Simulation summary

DFT-r2SCAN gives LiUVO₆ (P2₁/c) a theoretical density of 5.21 g/cm3, a ΔE vs. competing phases of 36 meV/atom and a cohesive energy Ec of 6.03 eV atom⁻¹.
r²SCAN+U shifted to the HSE06 gap predicts that SrFeO₂I (C2/m) has a refractive index extrapolated to infinite wavelength of 1.93, a high-frequency relative permittivity of 3.72, a refractive index n (λ = 589 nm) of 2.00, a Δn (long-wavelength limit) of 0.107, a birefringence at 589 nm of 0.124 and a lowest photon energy with direct absorption coefficient α_dir ≥ 1 μm⁻¹ of 3.30 eV.
DFT-r2SCAN gives RhSbSe (Pmn2₁) an imaginary dielectric function ε2 (interband only) at 0.5 eV of 0.02, an imaginary dielectric function ε2 (interband only) at 0.75 eV of 0.40, an imaginary dielectric function ε2 (interband only) at 1 eV of 1.4, an imaginary dielectric function ε2 (interband only) at 1.25 eV of 3.5, an imaginary dielectric function ε2 (interband only) at 1.5 eV of 10 and an imaginary dielectric function ε2 (interband only) at 2 eV of 19.
DFT-HSE06 predicts that a (110)-oriented surface of ordered GaSb₀.₂₅As₀.₇₅ (P-43m) (Ga₂SbAs-terminated, with Ga₂As₂ beneath, from the bulk band edges) has a conduction band minimum below the vacuum level of 4.3 eV.